NdBi2O4Br (P4/mmm, no. 123), neodymium antisite on the bismuth site, growth conditions most conducive to defect formation by r²SCAN with HSE06 band edges (remark: Its formation energy is below zero at every Fermi level, so either the crystal takes up this defect in bulk, or a competing phase that would limit it isn't listed) => formation energy with Fermi level at valence band top (charge 0) -0.19 eV
KBaGdWO6 (F-43m) by r²SCAN shifted to the HSE06 gap => refractive index at long wavelengths 2.07, electronic permittivity 4.28, refractive index at 589 nm 2.13, Abbe number 23, onset of direct absorption at 1 per μm 4.12 eV, computed onset above band gap 0.25 eV
Rb4KTl3I8 (R-3m) by r²SCAN+rVV10 => energy above hull 13 meV/atom, cohesive energy 2.76 eV/atom, density 4.59 g/cm³, formation energy with spin-orbit coupling -1.284 eV/atom
ordered GeTe0.2Se0.8 (Pm, no. 6) by DFT (r2SCAN) => formation energy -0.14 eV/atom
Th2SbN2 (I4/mmm, no. 139) by DFT (r2SCAN) => computed band gap with spin-orbit coupling 0.00 eV
AlSeCl (C2/m, no. 12) by r²SCAN+rVV10 shifted to the HSE06 gap => onset of direct absorption at 1 per μm 4.79 eV, computed onset above band gap 0.57 eV, onset of direct absorption at 10 per μm 5.28 eV, direct absorption at 589 nm 0.00 per μm, efficiency of an ideal solar cell 0.5 μm thick by direct absorption 0.0 %
Y2Ni3AuSi4 (P-4m2, no. 115) by DFT (r2SCAN) => plasma frequency 4.92 eV, rms Fermi velocity 6.31 ×10⁵ m/s, resistivity times mean free path 13.0 ×10⁻¹⁶ Ω m², lowest plasma frequency 3.95 eV, highest plasma frequency 5.35 eV, resistivity times mean free path along best axis 10.9 ×10⁻¹⁶ Ω m²
TaAu2Zn (P4/mmm) by DFT (r2SCAN) => absorption of a small sphere in water (400 to 700 nm) 21 μm²/μm³, absorption of a small sphere in water (700 to 1350 nm) 4.2 μm²/μm³